Calculated properties

r2SCAN, averaged at 300 K, over all directions run on Li3Zn2SbO6 in No. 12 finished: mean hole effective mass mh* = 2.59 m₀
r2SCAN, averaged at 300 K, over all directions run on LiZnAlS3 in No. 4 finished: mean hole effective mass mh* = 1.64 m₀